formula  space group  method  result
orthorhombic PdAg2TlF8  Cmmm, No. 65  r2SCAN meta-GGA  unit-cell volume 375.4 Å³; number of formula units Z 2
anti-ThCr2Si2-type BiEr2O2  -  SevenNet-0 (machine-learned potential)  unit cell volume 199.9 Å³; number of formula units Z 2